Simulation summary

| formula | space group | method | remark | magnetic moment [μB per formula unit] |
|---|---|---|---|---|
| monoclinic SrTiNb2N5 | C2/m, #12 | DFT-r2SCAN | - | 0.00 |
| tetragonal Ti4BTe2 | I4/m, #87 | DFT-r2SCAN | - | 0.00 |
| orthorhombic CoNiAgCu | Pmm2, #25 | DFT-PBEsol | another spin order may be lower | 2.09 |
| Mn3Fe2Pt | P3m1 | SCAN | not the ground state | 17.59 |
| hexagonal Mn2NiGe2 | P-6m2, #187 | DFT-r2SCAN | - | 0.00 |
| tetragonal Cs2AgBiI6 | I4/m, #87 | DFT-r2SCAN | - | 0.00 |
| Y3Mn4Ge4 | Immm | DFT-PBEsol | other calculations of this phase find no net moment | 9.69 |
| olivine NaMnPO4 | Pnma, #62 | PBE+U | - | 0.00 |
| HfTaSe | P4/nmm | optB86b-vdW | - | 0.00 |
| monoclinic In2O2(CO3) | Cm, #8 | DFT-HSE06 | - | 0.00 |
| monoclinic Ni3Cu13 | C2/m, #12 | DFT-r2SCAN | - | 0.00 |
| CdAs2 | I4122 | r2SCAN+rVV10 | - | 0.00 |